Computed values

[r2SCAN+rVV10] hexagonal BaIn2P2 (P63/mmc): magnetic moment = 0.00 μB per formula unit